| Formula | Space group | Method | Result |
|---|---|---|---|
| ZnPd7BrF15 | P1 | r2SCAN0 | cell volume V 308.2 Å³; number of formula units Z 1 |
| TiAs<sub>2</sub>O<sub>6</sub>F<sub>2</sub> | P-3m1 | r2SCAN+D3(BJ) | volume of the unit cell 150.6 Å³; number of formula units Z 1; volume per atom 13.69 Å³ |
| ordered Hg<sub>0.5</sub>Cd<sub>0.5</sub>As<sub>2</sub> | F222 | r2SCAN+rVV10 | unit cell volume 602.2 Å³; number of atoms in the cell 24 |
| Pd<sub>3</sub>NiTi<sub>2</sub>HfAs<sub>4</sub> | Pm | r²SCAN | unit-cell volume 182.8 Å³; number of atoms in the cell 11 |
| tin dioxide | Fd-3m | GGA-PBE | volume of the unit cell 712.8 Å³; number of formula units Z 8 |
| IrCoGe4 | P4/mmm | PET-OMat-S (machine-learned potential) | unit-cell volume 98.95 Å³; number of formula units Z 1 |
| AgCu<sub>2</sub>Ni | P4/mmm | GGA-PBE | volume of the conventional unit cell (Z = 1) 52.48 Å³; volume per atom 13.12 Å³ |
| MoTi<sub>4</sub>C<sub>5</sub> | I4/m | r²SCAN | unit cell volume 202.2 Å³; number of atoms in the cell 20 |
| Ti2NbTe4 | C2/m | GGA-PBEsol | volume of the conventional unit cell 321.7 Å³; number of atoms in the cell 14 |
| InBi<sub>3</sub>O<sub>6</sub> | Cmc2<sub>1</sub> | HSE | unit cell volume (Z = 4) 643.2 Å³ |
| hafnium ditelluride | P-3m1 | PBE+D3(BJ) | conventional cell volume 85.66 Å³; number of atoms in the cell 3 |
| LaTa2O6 | C2/m | r2SCAN+rVV10 | unit-cell volume 253.3 Å³; number of formula units Z 2 |
| wurtzite aluminum antimonide | - | DFT-LDA | conventional cell volume (Z = 2) 113.5 Å³ |
| sodium carbonate | P6<sub>3</sub>/mmc | GGA-PBE | cell volume V (Z = 2) 152.7 Å³ |
| CrYB<sub>4</sub> | Cmmm | r²SCAN | volume of the unit cell (24 atoms) 233.4 Å³ |
| barium orthotitanate | P2<sub>1</sub>/c | SCAN | conventional cell volume (28 atoms) 494.5 Å³; volume per atom 17.66 Å³ |
| Ga<sub>3</sub>CuHf<sub>3</sub> | Cmcm | r²SCAN | conventional cell volume (Z = 4) 486.4 Å³ |
| ZrSiO4 | P-3m1 | rigid-ion Morse (force field) | cell volume (Z = 2) 286.5 Å³ |
| Al<sub>5</sub>Ta | P4/mmm | WC | unit-cell volume (6 atoms) 97.84 Å³ |
| Bi<sub>2</sub>NiV<sub>6</sub> | P-62m | BEEF-vdW | unit cell volume 148.3 Å³; number of formula units Z 1 |
| Sn3Se4 | C2/m | PET-OMAD-S (machine-learned potential) | cell volume 380.2 Å³; number of atoms in the cell 14 |
| MgTb<sub>2</sub>Ge<sub>2</sub> | P4/mbm | r²SCAN | unit-cell volume 224.4 Å³; number of formula units Z 2 |
| Pb4SeS3 | Pm-3m | WC | unit cell volume 211.1 Å³; number of formula units Z 1 |
| CaGeC | P4/nmm | GGA-PBEsol | volume of the conventional unit cell 103.4 Å³; number of atoms in the cell 6; volume per atom 17.23 Å³ |